Calculations on tetragonal Mo7 Ti1 (space group P4/mmm) with DFT-r2SCAN yield a unit cell volume of 125.3 Å³ and a number of formula units Z of 1. Calculations on c-BP with PET-MAD-S 1.6 (machine-learned potential) yield a unit cell volume of 93.56 Å³ and a number of formula units Z of 4. Calculations on rhombohedral Ge1 Sb2 Se2 Te2 (space group R3m) with rev-vdW-DF2 yield a unit cell volume (hexagonal axes, Z = 3) of 598.1 Å³ and a volume per atom of 28.48 Å³. Calculations on rhombohedral Pt1 Te1 (space group R-3m) with rev-vdW-DF2 yield a unit cell volume (hexagonal axes, Z = 6) of 278.1 Å³. Calculations on kagome FeGe with DFT-PBEsol yield a unit cell volume of 82.74 Å³ and a number of formula units Z of 3. With r2SCAN+rVV10, we obtain for triclinic Au1 I6 Rb1 (space group P-1) a unit cell volume (Z = 1) of 327.1 Å³. With DFT-r2SCAN, we obtain for monoclinic Cr1 O4 S1 (space group C2/c) a unit cell volume (Z = 4) of 325.3 Å³ and a volume per atom of 13.55 Å³. Calculations on triclinic Hg1 Te3 Zn2 (space group P1) with r2SCAN+rVV10 yield a unit cell volume of 326.7 Å³ and a number of formula units Z of 2. Calculations on hexagonal As1 F1 Mg1 Zn1 (space group P-6m2) with PBE+D3 yield a unit cell volume of 76.56 Å³ and a number of formula units Z of 1. Calculations on tetragonal Co4 Ni4 Pt5 (space group I4/m) with DFT-PBEsol yield a unit cell volume (26 atoms) of 322.6 Å³ and a volume per atom of 12.41 Å³. Calculations on orthorhombic Ag1 Bi1 Cs2 (space group Cmcm) with PET-OMAD-S (machine-learned potential) yield a unit cell volume of 672.2 Å³ and a number of atoms in the cell of 16. With MACE-MPA-0 (machine-learned potential), we obtain for monoclinic Se5 Sn6 (space group C2/m) a unit cell volume (22 atoms) of 619.4 Å³. Calculations on hexagonal N1 Nb1 (space group P63mc) with optB86b-vdW yield a unit cell volume (4 atoms) of 53.19 Å³. Calculations on KOsO3 (space group Pm-3m) with DFT-HSE06 yield a unit cell volume (5 atoms) of 57.74 Å³. With DFT-r2SCAN, we obtain for Co2RhIr (space group P4mm) a unit cell volume (Z = 1) of 50.28 Å³. With DFT-r2SCAN, we obtain for orthorhombic Rh1 Sb1 Tb1 (space group Pnma) a unit cell volume (12 atoms) of 255.0 Å³ and a volume per atom of 21.25 Å³. With r2SCANh, we obtain for Lu6ScIn5O18 (space group Cm) a unit cell volume of 801.6 Å³ and a number of atoms in the cell of 60. With PET-OMAD-S (machine-learned potential), we obtain for monoclinic Pt3 Si4 Ti1 (space group Pm) a unit cell volume (Z = 1) of 119.8 Å³. Calculations on rhombohedral C1 S1 Sc1 Y1 (space group R3m) with HSE12s yield a unit cell volume (hexagonal axes) of 203.8 Å³, a number of atoms in the cell of 12 and a volume per atom of 16.98 Å³. Calculations on NiAuCuAl (space group F-43m) with DFT-PBE yield a unit cell volume (16 atoms) of 219.9 Å³. With DFT-r2SCAN, we obtain for tetragonal Mn1 Si1 Sm1 (space group P4/nmm) a unit cell volume of 121.6 Å³, a number of atoms in the cell of 6 and a volume per atom of 20.26 Å³. With DFT-r2SCAN, we obtain for tetragonal Au1 Cd1 Cu1 Zn1 (space group P4/nmm) a unit cell volume (8 atoms) of 126.0 Å³ and a volume per atom of 15.75 Å³. Calculations on rhombohedral Mn1 Ni1 (space group R-3m) with DFT-PBEsol (remark: doubtful) yield a unit cell volume (hexagonal axes) of 61.72 Å³ and a number of atoms in the cell of 6. With DFT-r2SCAN, we obtain for triclinic Au4 Bi6 C9 Zr12 (space group P1) a unit cell volume of 597.1 Å³, a number of formula units Z of 1 and a volume per atom of 19.26 Å³. Calculations on ZrIr (space group P4/mmm) with WC yield a unit cell volume (2 atoms) of 34.69 Å³. Calculations on trigonal S6 Sn1 Zr2 (space group P-3m1) with rev-vdW-DF2 yield a unit cell volume (Z = 1) of 203.2 Å³. With DFT-r2SCAN, we obtain for tetragonal Co2 Ge1 La1 Si1 (space group I4mm) a unit cell volume of 167.6 Å³ and a number of atoms in the cell of 10. With DFT-r2SCAN, we obtain for Cu2MgSiSe2S2 (space group C2) a unit cell volume of 322.9 Å³ and a number of atoms in the cell of 16. Calculations on Sr8(O2)9 (space group P-1) with DFT-r2SCAN yield a unit cell volume of 376.0 Å³, a number of formula units Z of 1 and a volume per atom of 14.46 Å³. With EAM (force field), we obtain for orthorhombic Au1 Fe2 Ni2 Pt3 (space group Pmm2) a unit cell volume (8 atoms) of 104.3 Å³. With DFT-PBEsol, we obtain for orthorhombic Ca1 O6 Sn1 Ti2 (space group Amm2) a unit cell volume of 251.8 Å³ and a number of atoms in the cell of 20. With PET-MAD-S 1.6+D3(BJ) (machine-learned potential), we obtain for berndtite (SnS2) (space group P-3m1) a unit cell volume of 68.66 Å³, a number of formula units Z of 1 and a volume per atom of 22.89 Å³.